r2SCAN+rVV10 predicts that ordered Bi2Te0.5S2.5 in C2/m has a mass density of 6.31 g/cm³, an energy relative to the most stable decomposition products of 135 meV/atom and a cohesive energy of 3.07 eV atom⁻¹. r2SCAN+rVV10 predicts that CaBeSi2 in Cmcm (spin-restricted) has a mass density of 2.60 g/cm³, a cohesive energy of 4.23 eV atom⁻¹ and a density of states at the Fermi energy of 0.196 per eV per atom. r²SCAN gives SrAl2O(BO3)2 in P21/m a mass density of 3.17 g/cm³ and a cohesive energy of 6.44 eV atom⁻¹. r²SCAN predicts that AgMg2AlTe4 in I-4 has a mass density of 4.46 g/cm³, an energy relative to the most stable decomposition products of 12 meV/atom and a cohesive energy of 3.11 eV atom⁻¹. r2SCAN+rVV10 predicts that amorphous silicon-antimony-tellurium (25 at.% Si, 7 at.% Sb and 68 at.% Te) (remark: a learned potential made the glass) has a ρ of 4.72 g/cm³. r2SCAN+U gives ZnCrF4 in P-1 a mass density of 4.36 g/cm³ and an energy relative to the most stable decomposition products of 36 meV/atom. r2SCAN+rVV10 gives HfIn31Sb32 in P-43m a mass density of 5.71 g/cm³, an energy relative to the most stable decomposition products of 32 meV/atom, a cohesive energy of 2.97 eV atom⁻¹ and a density of states at the Fermi energy of 0.06 per eV per atom. r2SCAN+rVV10 gives Mg5SiP2 in C2/m a mass density of 2.04 g/cm³, an energy relative to the most stable decomposition products of 42 meV/atom and a cohesive energy of 3.16 eV atom⁻¹. r²SCAN gives Sr2AuGa3 in P-6m2 a mass density of 6.24 g/cm³. r²SCAN predicts that Na2AgAl4Ge2 in I4/mmm has a mass density of 3.73 g/cm³, an energy relative to the most stable decomposition products of 4 meV/atom, a cohesive energy of 3.20 eV atom⁻¹ and a density of states at the Fermi energy of 0.12 per eV per atom. HSE06 gives ScAlBr6 in Fm-3m a mass density of 3.387 g/cm³, an average nearest-neighbour interatomic distance of 2.511 Å, an a-axis length of 10.26 Å and an average distance from the Al site to its 6 nearest neighbors of 2.493 Å. r²SCAN gives CrMnFe6 in R-3m a mass density of 7.58 g/cm³.